Calculated properties

When orthorhombic ordered In0.75Al0.25As0.5P0.5 in Fmm2 is calculated with GGA-PBEsol, the wavenumber of the lowest-lying optical phonon at the Brillouin zone centre (negative if imaginary) is 61.90 cm^-1, the average linear CTE at room temperature is 4.251 10⁻⁶/K, the macroscopic Grüneisen parameter at room temperature is 0.558, the Cp (300 K) is 45.66 J/(mol K) and the entropy at 298.15 K is 65.90 J/(mol K).
When half-Heusler LiCdP is calculated with PET-OMAD-S (machine-learned potential), the wavenumber of the lowest-lying optical phonon at the Brillouin zone centre (negative if imaginary) is 210.7 cm^-1, the average linear CTE at room temperature is 18.74 10⁻⁶/K, the macroscopic Grüneisen parameter at room temperature is 1.634, the Cp (300 K) is 69.69 J/(mol K) and the entropy at 298.15 K is 89.25 J/(mol K).